First-principles data

Crystal, Space group, System, Functional, Remark, Result
ZnCd3SSe2Te, Cm, +1% uniaxial strain along [010], Stillinger-Weber (force field), without LO-TO splitting, highest-frequency Γ mode without LO–TO splitting 402 cm⁻¹
Rh3P3I5Cl, P31m, -, PET-MAD-S 1.6+D3(BJ) (machine-learned potential), -, frequency of the lowest Γ-point optical mode (negative values denote imaginary frequencies) 40.34 cm⁻¹
La2ZnRuO6, R-3, -, r2SCAN, -, shear modulus G 60.0 GPa; modulus of elasticity in tension 161 GPa; Poisson's ratio 0.34; ρ 7.24 g/cm^3; B 172 GPa; universal anisotropy 0.12
La2RuOs3, R-3m, (0001) surface, r²SCAN+rVV10, -, workfunction 2.58 eV
Hf3Zr3CrBi2, P-62m, -, r²SCAN + SOC, -, magnetic anisotropy energy density 0.16 MJ/m³; MCA energy 0.20 meV per magnetic atom; spin magnetisation 0.15 T
NbSeCl3, P2/c, -, r²SCAN+rVV10 shifted to the HSE06 gap, -, refractive index n along [010] at λ = 589 nm 2.39; 589 nm refractive index along an indicatrix axis inclined at 38° to a 2.50; principal refractive index at 589 nm (axis inclined 30° to c) 2.85
LaY5Sb6, C2/m, "(010) surface, 19.6 Å film", r2SCAN, -, mean nearest-neighbor separation 3.079 angstrom; slab thickness between the outermost nuclei 18.09 angstrom; shortest nearest-neighbor distance 2.984 angstrom
"crystalline Zr3Hf on a-HfO2, with 4.5 O/nm² at the interface", -, -, r²SCAN with HSE06 band edges, a learned potential made the glass; doubtful, Schottky barrier Φp 4.386 eV
SrSiAsP, I2_12_12_1, -, AFQMC, -, atomization energy per atom 3.966 eV per atom
alpha-trizinc divanadate, -, -, r2SCAN, -, magnetic moment 0.00 μB per atom
CaMg6ZnO8, P4/mmm, -, r2SCAN, -, B0 159 GPa
BaLa4In5, P4/mmm, -, r2SCAN, -, 400–700 nm absorption cross section per volume of a sphere in water in the small-particle limit 21 μm²/μm³; 700–1350 nm absorption cross section per volume of a sphere in water in the small-particle limit 4.5 μm²/μm³
ZrMoSe4, P-6m2, -, rVV10, -, frequency of the lowest Γ-point optical mode (negative values denote imaginary frequencies) 18.48 cm⁻¹
Cr3Sb(PO4)4, Pm, -, r²SCAN+U, -, cell volume per atom 11.5 Å³ per atom
Sr2Rh4ZnAs3, P-4m2, -, r2SCAN, -, shortest Rh–As bond length 2.44 angstrom; shortest Rh–Zn bond length 2.49 angstrom; shortest Sr–Rh bond length 3.25 angstrom
Ba4Se3Te, I4/mmm, -, r²SCAN+D3(BJ), -, cell volume per atom 38.0 Å³ per atom
GeV2O6, P4_2/mnm, "double counting: following, bands: r2scan, kelvin: 600", r²SCAN+DMFT at 600 K, -, magnetic-ion contribution to the states at the poorer edge of the DMFT gap (0 if there is no gap or a wide band sets it) 87 %
DyRuGa3, Pm-3m, -, r2SCAN, -, imaginary part of the dielectric constant due to interband transitions at 3 eV 15; imaginary part of the dielectric constant due to interband transitions at 5 eV 10
AsSeCl, C2/m, "nanosheet, 2 layers", r²SCAN+D3(BJ), -, cleavage energy 0.28 J/m²
Zr2Ni2AlBi, I-42d, -, r²SCAN shifted to the HSE06 gap, -, refractive index for 589 nm light polarised normal to the c axis 4.65; refractive index for 589 nm light polarised parallel to the c-axis 4.89
NiPt5Te12, C2/m, -, r²SCAN+rVV10, -, Ni 3d projected DOS at the Fermi level (states/eV per Ni atom) 0.70; Pt 5d projected DOS at the Fermi level (states/eV per Pt atom) 0.15; Te 5s projected DOS at the Fermi level (states/eV per Te atom) 0.015; Te 5p projected DOS at the Fermi level (states/eV per Te atom) 0.30
CNAS (Ca3Al3NbSi2O14), -, -, DD-RSH-CAM with spin-orbit coupling, -, calculated DD-RSH-CAM minimum direct gap minus fundamental gap 0.12 eV
Sc2Re, I4/mcm, -, r2SCAN, -, formation energy -0.07 eV per atom
TiNiAs, P6_3/mmc, -, HSE06, -, formation energy -0.74 eV per atom
inverse weberite MnFeF5·2H2O, -, -, r²SCAN+U, -, specific heat at constant volume at 298 K 0.924 kJ/(kg K)
Ca3Pd3Au, Cmcm, -, r2SCAN, -, number of 4d electrons per palladium atom in filled states 9.6; normalized first moment of the occupied Pd 4d projected density of states about EF -2.75 eV; number of 5d electrons per gold atom in filled states 9.8; normalized first moment of the occupied Au 5d projected density of states about EF -4.47 eV
wolframite-type manganese(II) molybdate, P2/c, "neutral Mn vacancy, Mn-rich", r²SCAN+U, -, change in total magnetic moment 7 μ_B
LiRhPtGa, F-43m, -, r2SCAN, -, cell volume per atom 13.0 Å³ per atom
Zn2VO(PO4)2, I4cm, "(100) surface, ending in half a plane of VO over O", r²SCAN+U, -, site-projected magnetic moment of the outermost V atoms 0.72 μ_B
Pd5Pt5Cu2, C2/m, -, r2SCAN, -, Fermi-level DOS including spin-orbit effects 1.17 per eV per atom
Ba2AuZn3Sn4, P-4m2, -, r2SCAN, -, mean imaginary part of the interband dielectric function from 800 to 2500 nm 27
Nb3Sn(110) contact on GaP(110), -, -, r²SCAN+rVV10 with HSE06 band edges, this method failed a lab check: a barrier's change between two metals on one substrate, Schottky barrier Φn 1.35 eV; Schottky barrier Φp 0.86 eV